{"formula": "tetragonal TaWMo3", "sg": "I4mm", "xc": "DFT-LDA", "density of electronic states g(E) within roughly 0.4 eV on either side of the Fermi level [states/eV per atom]": 0.459}